NiRhSi4 [P4/mmm, No. 123] | PET-OMAD-S (machine-learned potential) | unit cell volume 83.50 Å³ | number of formula units Z 1 | volume per atom 13.92 Å³
BiNbSe2 [P63/mmc, No. 194] | DFT-r2SCAN | unit cell volume (8 atoms) 195.5 Å³ | volume per atom 24.44 Å³
HgZn3Se4 [P-43m] | B3LYP+SOC | unit cell volume (8 atoms) 206.0 Å³
MgAg2TiS4 [I-4, No. 82] | DFT-PBEsol | unit cell volume (16 atoms) 351.4 Å³ | volume per atom 21.96 Å³
AgCu3 [Pmmm, No. 47] | DFT-PBEsol | unit cell volume (4 atoms) 50.99 Å³ | volume per atom 12.75 Å³
CuAgS [C2/m, No. 12] | rVV10 | unit cell volume (Z = 4) 206.7 Å³
LaCoNi4H6 [P3m1, No. 156] | DFT-r2SCAN | unit cell volume 104.9 Å³ | number of atoms in the cell 12 | volume per atom 8.740 Å³
InAl2PAs2 [I-4m2, No. 119] | PET-MAD-S 1.6 (machine-learned potential) | unit cell volume (12 atoms) 285.3 Å³
VPd6Au2 [C2/m, No. 12] | DFT-PBEsol | unit cell volume (Z = 2) 267.1 Å³ | volume per atom 14.84 Å³
NiInTiS3 [P21/m] | DFT-r2SCAN | unit cell volume 233.6 Å³ | number of formula units Z 2
YNi3 [Pm-3m] | DFT-PBEsol | unit cell volume 54.60 Å³ | number of formula units Z 1
NbNi [Pmma, No. 51] | r2SCAN+rVV10 | unit cell volume (Z = 2) 55.84 Å³ | volume per atom 13.96 Å³